Calculations on F₄GeZn (space group #2) with DFT-r2SCAN yield a density of 4.23 g cm⁻³, a decomposition energy ΔE_d (compound minus competing phases) of 35 meV atom⁻¹ and an E_coh of 3.86 eV per atom. With DFT-r2SCAN, we obtain for Ta6AlC4 (space group Cmcm) a bulk modulus B_0 of 255 GPa. Calculations on lanthanum oxysulphate (space group #15) with optB88-vdW yield a heat of formation of -2.93 eV per atom. With DFT-r2SCAN, we obtain for F₂H₃K₃O₈S₂ (space group #5) a C46 of -0.4 GPa. Calculations on Co10CuRu (space group Cm) with DFT-PBEsol yield a heat of formation of 0.09 eV per atom. Calculations on CuFrLa₂S₄ (space group #63) with r2SCAN+rVV10 shifted to the HSE06 gap yield a refractive index for 589 nm light polarised parallel to the a-axis of 2.52, a refractive index along the b axis at 589 nm of 2.43 and a n_c(589 nm) of 2.60. Calculations on La6SbO12 (space group R-3) with DFT-HSE06 yield a calculated bandgap E_g for a single spin orientation of 5.36 eV. Calculations on F₆SnTl₂ (space group #164) with DFT-r2SCAN yield an average on-site harmonic force constant for thallium of 27 N/m, an average on-site harmonic force constant for tin of 553 N/m and an average on-site harmonic force constant for fluorine of 110 N/m. With r2SCAN+rVV10 with dielectric-dependent hybrid r2SCAN band edges, we obtain for the F4̄3m GaP(110)/Fd3̄m Ge(110) interface, lattice match 3 (remark: this method missed its lab check) a ΔE_v (GaP relative to Ge) of -1.13 eV and a ΔE_c (GaP relative to Ge) of 0.56 eV. In the lab, the interface of Ge with GaP shows a valence band offset of 0.8 eV (Ge's edge is the higher, Ge overlayer on f substrate, photoemission) and a conduction band offset of 0.77 eV (GaP's edge is the higher, (110) face, amorphous Ge on GaP(110), photoemission). With r2SCAN+U, we obtain for TlCuZrF7 (space group Cmcm) an EFG V_zz (Tl) of -8.89 ×10²¹ V/m², a η_Q(Tl) of 0.17, an EFG V_zz (Cu) of -27.0 ×10²¹ V/m², a η_Q(Cu) of 0.44, an unsigned quadrupole coupling constant (QCC) of Cu of 144 MHz and a highest-frequency Cu NQR line of 74.0 MHz. With DFT-HSE06, we obtain for CsNiHfS3 (space group Cmcm) a calculated smallest direct gap of 1.14 eV. Calculations on HgS₂Te₃Zn₄ (space group #8) with DFT-PBEsol yield a cell volume per atom of 25.3 A^3/atom. With DFT-HSE06, we obtain for Ga₂Mo (space group #63) a cell volume per atom of 15.0 A^3/atom. Calculations on a bilayer of HfTeSe with r2SCAN+rVV10 yield a normal stiffness K_n of 53.6 GPa/nm, a tangential stiffness of 17.0 GPa/nm and a vertical gap between the layers' outermost atomic centres of 3.24 Å. Calculations on MnSnTe₂ (space group #166) with r2SCAN+rVV10 yield an EFG V_zz (Te) of 5.02 ×10²¹ V/m² and a η_Q(Te) of 0.00. With DFT-r2SCAN, we obtain for CaP₂Rh₂ (space group #164) a NN Rh–P separation of 2.32 Å and a NN Ca–P separation of 2.94 Å. With DFT-r2SCAN, we obtain for CuPt₃Sc₄ (space group #166) an optical absorption per unit volume of a small spherical particle in water between 400 and 700 nm of 31 μm²/μm³ and an optical absorption per unit volume of a small spherical particle in water between 700 and 1350 nm of 5.6 μm²/μm³. Calculations on Fe₅O₂₄P₆Te (space group #1) with r2SCAN+U yield a G of 40.4 GPa, a Young's modulus of 108 GPa, a Poisson's ratio of 0.34, a density of 3.64 g cm⁻³, a bulk modulus of 110 GPa and a universal anisotropy index A^U of 1.0. Calculations on O₁₃Si₄V₄ (space group #2) with r2SCAN+U+rVV10 yield a density of 3.72 g cm⁻³ and a decomposition energy ΔE_d (compound minus competing phases) of 80 meV atom⁻¹. Calculations on Hf₂Sn (space group #65) (+2% biaxial strain in the (100) plane, other dimensions held) with PET-OMat-S (machine-learned potential) yield a lowest zone-center optical phonon frequency (negative if imaginary) of 77.68 cm-1. With LC-ωPBE, we obtain for BaCaO₆Ti₂ (space group #38) a calculated energy gap of 8.94 eV. Calculations on largely disordered HfY on amorphous HfO2 with 7 O/nm² between them with DFT-r2SCAN (remark: a learned potential made the glass) yield a work function of the metal surface exposed by separating the interface of 3.068 eV. With DFT-r2SCAN, we obtain for the (011̄2) S₇Sc₃Ta surface (space group #148) a specific surface energy of 0.49 J/m^2. Calculations on β-cristobalite silicon(IV) oxide (space group #122) (+2% uniaxial strain along [110]) with PET-MAD-S 1.6+D3(BJ) (machine-learned potential) yield a mean κ_lat (T = 300 K) of 11.23 W m⁻¹ K⁻¹, a κ_lat ⊥ c at 300 K of 11.85 W m⁻¹ K⁻¹, a κ_L along the c axis at 300 K of 10.01 W m⁻¹ K⁻¹ and an isotropic average of the lattice thermal conductivity tensor at 300 K in the absence of isotopic disorder of 11.25 W m⁻¹ K⁻¹. In experiments on unstrained SiO2 (amorphous, fused silica), the thermal conductivity is 1.4 W/(m K) (bulk). In experiments on unstrained SiO2 (quartz, P3121), the thermal conductivity is 6.69 W/(m K) (single crystal, in the basal plane, 273 to 290 K). In experiments on unstrained SiO2 (α-quartz, P3121), the thermal conductivity is 12 W/(m K) (along c, 273 K). With r2SCAN+U, we obtain for F₉Fe₂Sc (space group #164) (remark: without LO-TO splitting) a highest Γ-point phonon frequency of 667 cm-1. Calculations on BiIn₄Sb₃Sn₄ (space group #215) with DFT-r2SCAN yield a cell volume per atom of 32.7 A^3/atom. With DFT-r2SCAN, we obtain for Ba₃Ge₆N₄O₉ (space group #143) a C11 of 154 GPa, a C12 of 51.1 GPa, a C13 of 47.9 GPa, a C33 of 95.9 GPa, a C44 of 39.7 GPa and a C14 of 5.7 GPa. With DFT-r2SCAN, we obtain for Y2Rh5Ga4 (space group Fmmm) a heat of formation of -0.80 eV per atom. With DFT-r2SCAN, we obtain for Zr3SnO (space group Cmcm) a C44 of 54.6 GPa, a C55 of 70.4 GPa and a C66 of 97.7 GPa. With DFT-PBEsol, we obtain for the (101̄0) NiAs-type aluminum monophosphide surface (space group #194) (18.6 Å film) a density of states N(E) averaged over approximately E_F ± 0.2 eV of 0.216 states/eV per atom. Calculations on Ga₅Pd₂Sc₄ (space group #10) with DFT-r2SCAN yield an unscreened Drude ħω_p of 3.91 eV, a minimum principal-axis bare plasma energy ħω_p,min of 2.85 eV, a lowest-energy plasmon of 13.36 eV, a localised surface plasmon Q factor (−ε_1/ε_2) for 633 nm light of 0.43, a solar absorptivity of the opaque material of 38 % and a visible light transmittance of a 10 nm film of 30 %. With DFT (LDA), we obtain for MgAg4Zn2Ga (space group P4/mmm) (remark: doubtful: it includes the strain energy of another functional's geometry) a heat of formation of -0.09 eV per atom.